Computed values

V3Ti2C4 (C2/m) by DFT (r2SCAN) → worst-axis ρ0λ 20.5 ×10⁻¹⁶ Ω m²
ordered AlSb0.125As0.875 (F-43m), conduction electrons by PBEsol on HSE06 bands → highest phonon energy ħω_max 48 meV